Calculated properties

Calculations on an O-site vacancy in SrTiO3 [R-3c] with HSE06 hybrid DFT (remark: further charges may be stable; By its imaginary polar vibration the perfect crystal would distort at 0 K, and these numbers are for the undistorted form) yield a transition level above valence band (+2/+1) of 3.40 eV, a transition level below conduction band (+2/+1) of 0.00 eV, a transition level above valence band (+1/0) of 3.40 eV and a transition level below conduction band (+1/0) of 0.00 eV.
Calculations on a Sn-on-In substitution in ScInSe2 [R3m] with r2SCAN+rVV10 with HSE06 band edges yield a transition level above valence band (0/-1) of 0.00 eV and a transition level below conduction band (0/-1) of 0.39 eV.
With r2SCAN with HSE06 band edges, we obtain for interstitial H in CsPbAsO4 [P21/m] (remark: further charges may be stable) a transition level above valence band (+1/-1) of 3.22 eV and a transition level below conduction band (+1/-1) of 1.51 eV.
With r2SCAN with HSE06 band edges, we obtain for an O-site vacancy in AlTaO4 [I41md] (Wyckoff 8b, (x, y, z) = (0, 0.2, 0.25)) (remark: further charges may be stable) a transition level above valence band (+2/+1) of 3.36 eV, a transition level below conduction band (+2/+1) of 0.91 eV, a transition level above valence band (+1/0) of 3.94 eV and a transition level below conduction band (+1/0) of 0.33 eV.
With r2SCAN with HSE06 band edges, we obtain for a N-on-S substitution in Lu5GaS9 [P-1] (crystallographic site 2i, (x, y, z) = (0.48, 0.33, 0.04)) a transition level above valence band (0/-1) of 0.33 eV and a transition level below conduction band (0/-1) of 2.43 eV.
Calculations on a Sc-on-Al substitution in amorphous Al40O60 (site average) with HSE06 hybrid DFT (remark: this method failed its lab check; a learned potential made the glass; often metastable) yield a transition level above valence band (0/-1) of 5.61 eV and a transition level below conduction band (0/-1) of -0.15 eV.
With r2SCAN with HSE06 band edges, we obtain for Mg on Al's site in Cu2Al2SeS3 [C2] a transition level above valence band (0/-1) of 0.09 eV and a transition level below conduction band (0/-1) of 2.76 eV.
Calculations on an Ag-site vacancy in chalcopyrite AgGaSe2 [I-42d] with HSE06 hybrid DFT yield a transition level above valence band (0/-1) of 0.05 eV and a transition level below conduction band (0/-1) of 1.35 eV.